Simulation summary

compound	case	functional	remark	formation energy for EF in the middle of the band gap [eV]
kesterite SnZnCuAgSe4	V_Zn center, at the chemical potential limit most favorable to the defect	r2SCAN+rVV10 with HSE06 band edges	further charges may be stable	1.06